DFT results

La4SnTeSe2 in No. 139 | PBEsol | volume of the conventional unit cell (16 atoms): 487.9 Å³ | volume per atom: 30.49 Å³
Pb4TeS3 in No. 221 | PET-OMat-S (machine-learned potential) | unit-cell volume (8 atoms): 235.1 Å³
Y3Au4 intermetallic in No. 148 | PBEsol | unit-cell volume (hexagonal axes, 42 atoms): 909.9 Å³
In4As3P in No. 215 | GFN1-xTB (tight binding) | conventional cell volume: 221.2 Å³ | number of atoms in the cell: 8